| Formula | Symmetry | Method | Result |
|---|---|---|---|
| Na4Cd2Si3O10 | C2/c | r²SCAN | Na-projected mean phonon frequency 202 cm⁻¹; Cd-projected mean phonon frequency 128 cm⁻¹; Si-projected mean phonon frequency 582 cm⁻¹; O-projected mean phonon frequency 476 cm⁻¹ |
| ZnCd2Te3 | P3m1 | TPSSh | theoretical lowest direct bandgap 1.455 eV |